DFT results

Ba2MgSi2O7 (C2/c) / r2SCAN shifted to the HSE06 gap / n (λ = 589 nm, E at 47° to a) 1.69 / RI at 589 nm (26° from the c axis) 1.69 / refractive index at 589 nm for light polarized along b 1.71
barium yttrium scandium sulfide (Ba₃YScS₆) (#167), holes in the valence band / HSE06 with spin–orbit coupling / absolute Seebeck coefficient S(T = 900 K) at doping level N = 1e+18 cm⁻³ 813 uV/K / absolute Seebeck coefficient S(T = 900 K) at doping level N = 1e+19 cm⁻³ 615 uV/K / absolute Seebeck coefficient S(T = 900 K) at doping level N = 1e+20 cm⁻³ 417 uV/K / absolute Seebeck coefficient S(T = 900 K) at doping level N = 1e+21 cm⁻³ 224 uV/K
Li-Pt-Zn compound LiPtZn₃ (#198), (210) face / DFT (r2SCAN) / surface energy γ 1.1 J/m2
ordered Ta₀.₅Nb₀.₅CuAl (#38) / DFT (r2SCAN) (remark: metallic, and in good metals electrons carry most of the heat) / K/G 1.65 / speed of longitudinal sound waves 6.05 km s⁻¹ / transverse elastic wave velocity v_t 3.50 km s⁻¹ / mean acoustic wave velocity 3.89 km s⁻¹ / Debye temperature 476 K / minimum lattice thermal conductivity 1.2 W/mK
Mg-Sc-Co compound MgSc₂Co (#123), (110) face, 4.4 Å thick / DFT-PBEsol / nearest-neighbor distance averaged over all atoms 2.555 Å / film thickness measured between the outermost atomic centers 2.251 Å / shortest nearest-neighbor distance 2.420 Å
chalcopyrite InGaP2 (I-42d), In on Ga's site, in the growth that favours it most / r2SCAN with HSE06 band edges / charge-state 0 formation energy (E_F at the VB maximum) 0.09 eV
RaBrF (P4/nmm) / r2SCAN+rVV10 shifted to the HSE06 gap / ordinary refractive index at 589 nm 1.80 / real part of the refractive index for E ∥ c at 589 nm 1.79
Mg-Ag-Sn compound Mg₂Ag₃Sn (#10) / DFT (r2SCAN) / R(450 nm) 74 % / R(550 nm) 74 % / R(633 nm) 73 % / R(650 nm) 73 %